Simulation summary

the study of a defect in HSE06 (with r2SCAN's lattice and size correction) predicts that aluminum-site iron in ordered CuAlSe1.5S0.5 (C2) has a HSE06 defect acceptor level above the VBM of 0.63 eV and a deepest defect level from the nearest band edge (HSE06) of 0.63 eV.